crystal, symmetry, system, functional, remark, result
Cs2NaPmCl6, Fm-3m, -, r2SCAN+rVV10, -, mean atomic volume 31.3 Å^3/atom
ordered RuGa0.5Al0.5, P4/mmm, -, DFT-r2SCAN, -, mean Bader charge on ruthenium atoms -1.28 e; mean Bader charge on gallium atoms 0.49 e; mean Bader charge on aluminum atoms 2.07 e
InAl2B2As5, R3m, -, DFT-PBEsol, -, mean atomic volume 20.0 Å^3/atom
AgBiOS, P4/nmm, holes, r2SCAN + spin-orbit coupling, "The undoped crystal's own electrons and holes change the coefficient by 10 μV/K or more up to 10¹⁸ per cm³ at 600 K and up to 10¹⁹ at 900 K, and the second set's often at heavier doping and lower temperature too. Those values, of which some even have their sign reversed, hang on the gap, and on giving electrons and holes the same relaxation time. r2SCAN usually makes a gap too narrow. HSE06 gives these bands a gap of 1.12 eV", maximum PF/τ at 300 K 19 ×10¹⁰ W/(m K² s); maximum PF/τ at 600 K 44 ×10¹⁰ W/(m K² s); maximum PF/τ at 900 K 62 ×10¹⁰ W/(m K² s)
PuYCsBr6, P-31c, -, r2SCAN+rVV10, -, E_hull 54 meV atom⁻¹; energy of cohesion 3.96 eV/atom; ρ_calc 4.25 g/cm³; formation energy E_f calculated with spin–orbit coupling (SOC) -1.954 eV/atom
"silicon carbide (100) [F-43m] on a TiPtGe(100) substrate, coincidence cell 3", -, -, r2SCAN+rVV10 with HSE06 band edges, -, VBO (SiC relative to TiPtGe) -1.07 eV; CBO (SiC relative to TiPtGe) -0.350 eV
V2ZrTe4, Cm, -, DFT-PBEsol, -, maximum site-projected spin moment 2.012 μ_B
HgPbS, P21/m, -, r2SCAN+rVV10, -, mean atomic volume 28.8 Å^3/atom
PdRh8, I4/mmm, -, DFT-r2SCAN, -, free-carrier plasma frequency 7.11 eV; r.m.s. Fermi speed 4.36 ×10⁵ m/s; resistivity–mean free path product (ρλ) 4.57 ×10⁻¹⁶ Ω m²; minimum plasma frequency 7.05 eV; largest intraband plasma frequency 7.24 eV; ρλ product along the best axis 4.30 ×10⁻¹⁶ Ω m²
AlCuZr4, P4/mmm, -, PET-OMat-S (machine-learned potential), without LO-TO splitting, highest-frequency Γ mode without LO–TO splitting 266 cm⁻¹
AlInPAs, P3m1, uniaxially strained by +3% along [1-100], BLYP, -, mean atomic volume 26.6 Å^3/atom
Mo4Ti5, P-3m1, (10-10) plane strained biaxially by +1.2%, HSE03, -, calculated band gap E_g 0.00 eV